Formula & Space group & Functional & Remark & Result \\
\hline
YCuPb & P63mc & r2SCAN + SOC & The undoped crystal's own electrons and holes change the coefficient by 10 μV/K or more up to 10²⁰ per cm³ at 300 K, up to 10²⁰ at 600 K and up to 10²¹ at 900 K, and the second set's often at heavier doping and lower temperature too. Those values, of which some even have their sign reversed, hang on the overlap, and on giving electrons and holes the same relaxation time. r2SCAN can close a real gap. HSE06 gives these bands no gap & undoped thermopower S at 300 K with relaxation time inversely proportional to the DOS 7 uV/K; undoped thermopower S at 600 K with relaxation time inversely proportional to the DOS 21 uV/K; undoped thermopower S at 900 K with relaxation time inversely proportional to the DOS 25 uV/K \\
LiP & P2$_1$/c & r2SCAN + SOC & The undoped crystal's own electrons and holes change the coefficient by 10 μV/K or more up to 10¹⁸ per cm³ at 900 K, and the second set's often at heavier doping and lower temperature too. Those values hang on the gap, and on giving electrons and holes the same relaxation time. r2SCAN usually makes a gap too narrow. HSE06 gives these bands a gap of 1.49 eV & undoped thermopower S at 600 K with relaxation time inversely proportional to the DOS -547 uV/K; undoped thermopower S at 900 K with relaxation time inversely proportional to the DOS -288 uV/K \\
Cu$_2$GeO$_3$ & Imm2 & r2SCAN + SOC & The undoped crystal's own electrons and holes change the coefficient by 10 μV/K or more up to 10²⁰ per cm³ at 300 K, up to 10²¹ at 600 K and up to 10²¹ at 900 K, and the second set's often at heavier doping and lower temperature too. Those values, of which some even have their sign reversed, hang on the gap, and on giving electrons and holes the same relaxation time. r2SCAN can close a real gap. HSE06 gives these bands a gap of 1.30 eV & undoped thermopower S at 300 K with relaxation time inversely proportional to the DOS -77 uV/K; undoped thermopower S at 600 K with relaxation time inversely proportional to the DOS -74 uV/K; undoped thermopower S at 900 K with relaxation time inversely proportional to the DOS -71 uV/K \\
Ba$_2$ZnSbN & P2$_1$/m & HSE06 + SOC & - & undoped thermopower S at 600 K with relaxation time inversely proportional to the DOS 724 uV/K; undoped thermopower S at 900 K with relaxation time inversely proportional to the DOS 506 uV/K \\
Cu$_4$SiP$_8$ & I4$_1$/a & r2SCAN + SOC & The undoped crystal's own electrons and holes change the coefficient by 10 μV/K or more up to 10¹⁸ per cm³ at 900 K, and the second set's often at heavier doping and lower temperature too. Those values hang on the gap, and on giving electrons and holes the same relaxation time. r2SCAN usually makes a gap too narrow. HSE06 gives these bands a gap of 1.91 eV & undoped thermopower S at 900 K with relaxation time inversely proportional to the DOS -398 uV/K \\
CsSb$_2$S$_4$ & P-1 & HSE06 + SOC & - & undoped thermopower S at 900 K with relaxation time inversely proportional to the DOS -785 uV/K \\
W$_2$SeS$_3$ & P-6m2 & r2SCAN + SOC & The undoped crystal's own electrons and holes change the coefficient by 10 μV/K or more up to 10¹⁸ per cm³ at 900 K, and the second set's often at heavier doping and lower temperature too. Those values hang on the gap, and on giving electrons and holes the same relaxation time. r2SCAN usually makes a gap too narrow. HSE06 gives these bands a gap of 1.14 eV & undoped thermopower S at 600 K with relaxation time inversely proportional to the DOS 454 uV/K; undoped thermopower S at 900 K with relaxation time inversely proportional to the DOS 310 uV/K \\
BeGeAsP & I2$_1$2$_1$2$_1$ & HSE06 + SOC & - & undoped thermopower S at 600 K with relaxation time inversely proportional to the DOS 187 uV/K; undoped thermopower S at 900 K with relaxation time inversely proportional to the DOS 89 uV/K \\
SrRh2Ga2 & Fddd & r2SCAN + SOC & The undoped crystal's own electrons and holes change the coefficient by 10 μV/K or more up to 10¹⁹ per cm³ at 300 K, up to 10²⁰ at 600 K and up to 10²¹ at 900 K, and the second set's often at heavier doping and lower temperature too. Those values, of which some even have their sign reversed, hang on the gap, and on giving electrons and holes the same relaxation time. HSE06 gives these bands a gap of 0.05 eV & undoped thermopower S at 300 K with relaxation time inversely proportional to the DOS 62 uV/K; undoped thermopower S at 600 K with relaxation time inversely proportional to the DOS 30 uV/K; undoped thermopower S at 900 K with relaxation time inversely proportional to the DOS 14 uV/K \\
ZrS$_3$ & P2$_1$/m & r2SCAN + SOC & - & undoped thermopower S at 900 K with relaxation time inversely proportional to the DOS -690 uV/K \\
Zn3Sb2 & C2/m & r2SCAN + SOC & The undoped crystal's own electrons and holes change the coefficient by 10 μV/K or more up to 10²⁰ per cm³ at 300 K, up to 10²⁰ at 600 K and up to 10²⁰ at 900 K, and the second set's often at heavier doping and lower temperature too. Those values, of which some even have their sign reversed, hang on the overlap, and on giving electrons and holes the same relaxation time. r2SCAN can close a real gap. HSE06 gives these bands no gap & undoped thermopower S at 300 K with relaxation time inversely proportional to the DOS -64 uV/K; undoped thermopower S at 600 K with relaxation time inversely proportional to the DOS -82 uV/K; undoped thermopower S at 900 K with relaxation time inversely proportional to the DOS -76 uV/K \\
MgTiN2 & R-3m & r2SCAN + SOC & The undoped crystal's own electrons and holes change the coefficient by 10 μV/K or more up to 10¹⁸ per cm³ at 600 K and up to 10¹⁹ at 900 K, and the second set's often at heavier doping and lower temperature too. Those values hang on the gap, and on giving electrons and holes the same relaxation time. r2SCAN usually makes a gap too narrow. HSE06 gives these bands a gap of 1.27 eV & undoped thermopower S at 300 K with relaxation time inversely proportional to the DOS 262 uV/K; undoped thermopower S at 600 K with relaxation time inversely proportional to the DOS 78 uV/K; undoped thermopower S at 900 K with relaxation time inversely proportional to the DOS 4 uV/K \\